Calculated properties

At the r2SCAN level, Pd5Ge (space group C2/m) shows a R at λ = 450 nm of 53 %, a R at λ = 550 nm of 57 %, a R at λ = 633 nm of 61 % and a R at λ = 650 nm of 62 %.